According to DFT-r2SCAN, Ti3TaFe2 (P4/mmm) has a net moment of 0.05 μB/atom.
According to r2SCAN+D3(BJ)-ATM, KAsF4 (C2) (-0.75% biaxial strain parallel to (001)) has a lowest optical phonon at the zone centre (negative if imaginary) of 100.1 cm⁻¹, a mean electronic relative permittivity of 2.175 and a long-wavelength refractive index (mean over directions) of 1.475.
According to DFT-HSE06, Sr2AuAsO6 (C2/m) (+1.5% biaxial strain parallel to (010)) (remark: doubtful) has a hole mass (harmonic mean over directions) of 3.217 m_e.
At the r2SCAN+rVV10 level, ZrPt (Cmcm) shows a net moment of 0.00 μB/atom.
According to DFT-r2SCAN, sodium yttrium oxide (NaYO2) (C2/c) (T = 300 K) has a lattice thermal conductivity of 5.5 W/(m K), an isotopically pure lattice thermal conductivity of 5.5 W/(m K), a lattice thermal conductivity in 100 nm grains of 3.9 W/(m K), a lattice thermal diffusivity of 2.2 mm²/s, an isochoric heat capacity of 2.57 MJ/(m³ K) and a heat capacity weighted anharmonic linewidth percent of frequency of 2.1.
At the DFT-r2SCAN level, pyrochlore iridate Lu2Ir2O7 shows a net spin moment (with spin-orbit coupling) of 1.36 μB per formula unit.
At the DFT-r2SCAN level, Ba4CoI2O12 (R-3m) shows a volume of 14.1 Å³/atom.
According to r2SCAN+rVV10, Ag4MnTe4 (I-42m) has a mean phonon frequency (Ag) of 88 cm-1, a mean phonon frequency (Mn) of 132 cm-1 and a mean phonon frequency (Te) of 101 cm-1.
According to DFT-r2SCAN, ScIrO4 (P21/c) has a mean spins with what they induce (Ir) of 1.66 μB.
According to optPBE-vdW, Ti5TaAl2C4 (P-3m1) has a volume of 13.0 Å³/atom.
According to HSE06 + spin-orbit coupling, electrons in the conduction band of CaAu2SnS4 (I222) has a Seebeck coefficient at 900 K (doping 1e+18 per cm³) of -538 μV/K, a Seebeck coefficient at 900 K (doping 1e+19 per cm³) of -342 μV/K, a Seebeck coefficient at 900 K (doping 1e+20 per cm³) of -159 μV/K and a Seebeck coefficient at 900 K (doping 1e+21 per cm³) of -49 μV/K.
According to OFR2, BaAg4As2 (R-3m) has a density of states within about 0.2 eV of the Fermi level of 0.111 states/eV per atom.
According to r2SCAN+rVV10 shifted to the HSE06 gap, BaAgBSe3 (C2/m) has a theoretical onset above band gap of 0.05 eV, an onset of direct absorption at 10 per μm of 3.07 eV, a direct absorption at 589 nm of 5.5 per μm and an efficiency of an ideal solar cell 0.5 μm thick by direct absorption of 24.7 %.
According to r2SCAN+rVV10, a film of TiS2(0001) on MoSe2(0001) has a work of separation of 0.392 J/m², a shortest distance across of 3.52 Å and an interface dipole of 0.754 eV.
According to r2SCAN with HSE06 band edges, a N-for-Se substitution in Ga5P3Se3 (Pmm2) (Wyckoff site 2h, x = 0.5, y = 0.34, z = 0.73) (remark: further charges may be stable) has a unpaired electrons (charge 0) of 1 and a unpaired electrons (charge -1) of 0.00.
At the r2SCAN shifted to the HSE06 gap level, Li3ReH6 (Cmc21) shows a refractive index at long wavelengths of 2.21, an electronic permittivity of 4.88, a refractive index at 589 nm of 2.33, a birefringence at long wavelengths of 0.066, a birefringence at 589 nm of 0.103 and an onset of direct absorption at 1 per μm of 3.02 eV.
At the DFT-r2SCAN level, Sc3MnRh4 (R-3m) (remark: metallic, and in good metals electrons carry most of the heat) shows a bulk over shear modulus of 2.23, a longitudinal sound speed of 5.61 km/s, a transverse sound speed of 2.97 km/s, a mean sound speed of 3.32 km/s, a Debye temperature of 394 K and a minimum lattice thermal conductivity of 1.0 W/(m K).
According to DFT-r2SCAN, La8Co2Pd3 (C2/m) has an energy of formation of -0.32 eV/atom.
At the mBJ level, AgAuSnO2 (C2/c) (remark: doubtful) shows a hole mass (harmonic mean over directions) of 0.531 m_e.
At the PBE0 level, tetragonal BiOI (P4/nmm) shows a theoretical band gap of 2.97 eV. Experiment gives BiOI (P4/nmm) a band gap of 1.8 eV (PbFCl type, approximate).
At the DFT-HSE06 level, Ba6MgLi (I4/mmm) shows a volume of 55.6 Å³/atom.
According to PBE0, a complex of a Si-for-Hf substitution and a Ti-for-Hf substitution in polar orthorhombic hafnia (Pca21) (remark: the host may rearrange around Si_Hf–Ti_Hf(+2)) has a transition level above valence band (+2/+1) of 0.99 eV.
At the r2SCAN shifted to the HSE06 gap level, NiAlIO6 (P42nm) shows a refractive index at long wavelengths of 2.01, an electronic permittivity of 4.03, a refractive index at 589 nm of 2.06, a birefringence at long wavelengths of 0.085, a birefringence at 589 nm of 0.081 and a Abbe number of 23.
According to DFT-r2SCAN, ordered Hf0.5Zr0.5 (C2/m) has a field gradient Vzz (Hf) of 9.23 ×10²¹ V/m², a field gradient's asymmetry (Hf) of 0.06, a quadrupole coupling size (Hf) of 752 MHz, a highest NQR line (Hf) of 161 MHz, a field gradient Vzz (Zr) of 4.83 ×10²¹ V/m² and a field gradient's asymmetry (Zr) of 0.05.